Simulation summary

- Ca2Co2B2P4O16(OH)2·4H2O (space group P-1): r2SCAN+U electric field gradient V_zz at Ca -2.14 ×10²¹ V/m², EFG asymmetry parameter η at the Ca site 0.18, magnitude of the Ca quadrupole coupling constant 2.12 MHz, highest ν_NQR(Ca) 0.452 MHz, electric field gradient V_zz at Co -8.64 ×10²¹ V/m², EFG asymmetry parameter η at the Co site 0.83
- YInGeS4 (space group P21): r2SCAN+rVV10 and r2SCAN (remark: signs depend on the cell's orientation) piezoelectric tensor component e34 0.01 C/m², piezoelectric tensor component e36 -0.14 C/m²
- CsCuZnSe₂ (space group Cmme, orthorhombic): r2SCAN+rVV10 ΔE_hull 37 meV/atom, E_coh 3.25 eV per atom, mass density 5.22 g/cm^3
- La₄GeP₂Se (space group P2/m, monoclinic): r2SCAN+rVV10 C44 56.3 GPa, C55 57.5 GPa, C66 43.7 GPa, C15 -20.6 GPa, C25 20.4 GPa, C35 -2.3 GPa
- Na₆Sr₃P₄S₁₆ (space group R3m, rhombohedral): DFT (r2SCAN) average atomic basin volume of sodium from Bader analysis 10.1 Å³, average atomic basin volume of strontium from Bader analysis 19.1 Å³, average atomic basin volume of phosphorus from Bader analysis 10.4 Å³, average atomic basin volume of sulfur from Bader analysis 32.0 Å³
- BaFe(AsO₄)₂ (space group C2, monoclinic): r2SCAN+U shifted to the HSE06 gap refractive index extrapolated to infinite wavelength 2.00, ε_∞ 4.00, 589 nm refractive index 2.25, long-wavelength birefringence 0.431, optical birefringence at 589 nm 0.851, photon energy at which the direct absorption coefficient reaches 1 μm⁻¹ 2.30 eV
- AuNiSb₂ (space group P-3m1, trigonal): DFT-PBEsol ρ × λ (directional average) 11.46 10⁻¹⁶ Ω m², basal-plane ρλ 10.17 10⁻¹⁶ Ω m², ρλ product along [001] 15.35 10⁻¹⁶ Ω m², ν_H 0.372, longitudinal sound velocity v_l (polycrystalline) 3.814 km/s, v_t (polycrystal) 1.723 km/s
- LuHOSe (space group P2₁/m, monoclinic): MACE-MPA-0+D3(BJ) (machine-learned potential) average volume per atom 15.3 A^3/atom
- Cd4HgZnS6 (space group P3m1), on the lattice of Cd4HgZnSe6: B3LYP computed VBM–CBM gap 1.71 eV
- Be₂Cl₃I (space group Cm, monoclinic): HSE06+BSE E_b (lowest direct exciton) 1.879 eV, first bright exciton energy E_X 5.410 eV, RI at 589 nm (incl. excitons) 1.817
- CdZn₄Te₄S (space group Imm2, orthorhombic), fluorine atom occupying a tellurium lattice site (F_Te), defect at 4d (0, 0.3, 0.3), synthesis conditions under which it forms most readily: r2SCAN+rVV10 with HSE06 band edges E_f(q = +1, E_F = E_VBM) 0.64 eV, E_f(q = 0, E_F = E_VBM) 2.50 eV, E_f(q = -1, E_F = E_VBM) 3.21 eV
- I-42d CdSnAs2(110) on P41212 SiO2(100): r2SCAN+rVV10 with HSE06 band edges band offset VBM(film) − VBM(substrate) 3.30 eV, band offset CBM(film) − CBM(substrate) -4.07 eV
- CrFe₂ (space group I4/mmm, tetragonal): DFT (r2SCAN) μ_Cr -1.26 Bohr magnetons, μ_Fe 2.73 Bohr magnetons
- AuSc₆S₄ (space group Cmcm, orthorhombic): DFT (r2SCAN) bulk resistivity times mean free path along the axis where the product is largest 36.0 ×10⁻¹⁶ Ω m²
- Sc₄MgIr₅ (space group P4/mmm, tetragonal): DFT (r2SCAN) shortest Mg–Ir bond length 2.72 angstrom, shortest Sc–Ir bond length 2.73 angstrom
- rhombohedral SnSb₂Te₄(0001)/tetragonal CuGaS₂(110) interface: r2SCAN+rVV10 ideal work of separation 0.275 J/m^2, shortest nearest-neighbour distance across the interface 2.81 angstrom, interface dipole -0.700 eV
- PdSbAs (space group Pmn2₁, orthorhombic): DFT-PBEsol lowest q = 0 optical phonon frequency ν_opt (minus sign if imaginary) 78.83 1/cm
- stannite-type Cu₂ZnSiTe₄, (100) biaxial strain, ε = -1.2%: DFT-PBEsol average volume per atom 25.7 A^3/atom
- Ba₃Pt₂O₉ (space group R-3c, rhombohedral), temperature: 600 K: DFT (r2SCAN) cubic force at classical thermal amplitudes (% of harmonic) 24, 100 × τ_4ph⁻¹/τ_total⁻¹ for heat-carrying modes 16, Wigner coherence term as a percentage of total κ_L 20
- Ti₄IrSb₂ (space group I4/mcm, tetragonal): DFT (r2SCAN) magnitude of the Ti spin magnetic moment with spin-orbit coupling 0.45 Bohr magnetons
- AgInW2O8 (space group P2/c), Nb on W's site: r2SCAN with HSE06 band edges (remark: further charges may be stable) luminescence band width at 300 K for capture of an electron by the defect with charge 0 0.48 eV
- TaW4Ru (space group P-3m1): hybrid DFT (HSE06) formation energy -0.01 eV per atom
- InAl4As3Sb2 (space group Imm2), (010) surface, 4.2 Å film: HSE12s computed VBM–CBM gap 1.96 eV
- Na₄AuO (space group Cmcm, orthorhombic): optB86b-vdW average volume per atom 22.7 A^3/atom
- Pt₇ZnBi₂P₂ (space group I4/mmm, tetragonal): DFT (r2SCAN) shortest Pt–P bond length 2.29 angstrom, shortest Pt–Zn bond length 2.78 angstrom, shortest Pt–Bi bond length 2.82 angstrom
- Zr2AlC (space group R3m): r2SCAN+SOC computed VBM–CBM gap 0.00 eV
- BaVOF₄ (space group Fdd2, orthorhombic): r2SCAN+U width of the fully spin-polarized energy window below the VBM 2.56 eV, conduction band edge splitting ΔE_c between spin channels 0.77 eV
- Rb₂NaZnAs₂ (space group Ibam, orthorhombic): hybrid DFT (HSE06) computed single-spin-channel band gap 1.83 eV
- Hf₃ZrV₈ (space group P3m1, trigonal): DFT (r2SCAN) magnetic moment 0.33 μB/atom
- NiFeSe₄ (space group P2₁/c, monoclinic), temperature: 300 K: DFT (r2SCAN) cubic force at classical thermal amplitudes (% of harmonic) 13, 100 × τ_4ph⁻¹/τ_total⁻¹ for heat-carrying modes 7, Wigner coherence term as a percentage of total κ_L 2
- CaCu₂P (space group I-4m2, tetragonal): DFT (LDA) density of states within about 0.2 eV of the Fermi energy 0.475 states/eV per atom, average electron speed at the Fermi level 3.992 10⁵ m/s, Drude ħω_p (rms average over x, y and z) 3.752 eV, ρ × λ (directional average) 15.68 10⁻¹⁶ Ω m²
- C8H8K2O8Zn (space group C2/c): r2SCAN+rVV10 electric field gradient V_zz at Zn 3.85 ×10²¹ V/m², EFG asymmetry parameter η at the Zn site 0.03, magnitude of the Zn quadrupole coupling constant 11.4 MHz, highest ν_NQR(Zn) 3.41 MHz